Calculated properties

According to r2SCAN, Mo₃NiB₃ (Cmcm, no. 63) has a SC gap of 0.028 meV, a London penetration depth λL of 59 nm, a coherence length of 2300 nm, an electronic heat capacity coefficient renormalised by electron-phonon coupling of 7.9 mJ/(K² mol of formula units), a total DOS at the Fermi level (both spins) of 0.36 per eV per atom and a free-carrier plasma frequency of 3.9 eV.